First-principles data

At the r2SCAN meta-GGA level, Ca3Ir(CN)3 in P6_3/m shows a shear modulus of 24.4 GPa, a Young's modulus E of 65.9 GPa, a Poisson ratio of 0.35, a crystallographic density Dx of 4.03 g/cm3, a bulk modulus −V(∂P/∂V) of 72.9 GPa and an elastic anisotropy index Aᵁ of 1.0.